Simulation summary

r²SCAN+rVV10 run on La5S7 in #12 (remark: metallic, and in good metals electrons carry most of the heat) finished: B/G ratio = 2.33, P-wave velocity VP = 4.87 km s⁻¹, transverse sound velocity = 2.54 km s⁻¹, mean sound velocity vm = 2.84 km s⁻¹, TD = 283 K, minimum lattice thermal conductivity κ_min = 0.62 W/mK